Crystal; Space group; Method; Remark; Result
Rb₃Cr(OH)₆; R3̄c; r2SCAN+U; -; "C11 58.0 GPa; C12 25.8 GPa; C13 14.5 GPa; C33 38.6 GPa; C44 11.9 GPa; C14 -2.3 GPa"
Ca₅Pu₃N₈; R3̄m; r²SCAN; -; "plasma energy 0.78 eV; √⟨v_F²⟩ 1.66 ×10⁵ m/s; ρλ 141 ×10⁻¹⁶ Ω m²; lowest Drude plasma frequency 0.11 eV; largest intraband plasma frequency 0.96 eV; ρλ product along the best axis 94.9 ×10⁻¹⁶ Ω m²"
amorphous tin zinc hafnium oxide (Sn₀.₆₁Zn₀.₂Hf₀.₁₉O₁.₈); -; r2SCAN+rVV10; a learned potential made the glass; "amorphous limit of thermal conductivity (Cahill–Pohl) at room temperature 0.96 W/(m·K); Cahill-Pohl minimum thermal conductivity at high temperature 1.1 W/(m·K); v_L 5.06 km s⁻¹; transverse acoustic velocity 2.66 km s⁻¹"
GdBO₃; R3̄c; HSE06; -; calculated band gap 6.7 eV
TiAl₃(001) deposited on ThS₂(100); -; r2SCAN+rVV10; -; "shortest interatomic distance across the interface 2.44 Å; interface dipole potential step ΔV -0.72 eV"
Ba2HfZrO6; Fm-3m; HSE06; -; calculated band gap 4.9 eV
Zr₄RuPd; Cmmm; r²SCAN; -; "colour parameter L* 81; CIE a* 0.00; yellowness (b*) 3; CIELAB chroma 3"
Ti₄CoNiAs₂; Pm; r²SCAN; -; "C11 295 GPa; C12 102 GPa; C13 88.6 GPa; C22 245 GPa; C23 132 GPa; C33 207 GPa"